DFT results

When ordered Hg0.2Zn0.8S0.6Se0.4 (#44) (-2.4% biaxial strain in the (100) plane) is calculated with HSE06 hybrid DFT, the maximum first-shell bond length around zinc is 2.444 angstrom and the ε_zz (z normal to the (100) plane) is 2.025 %.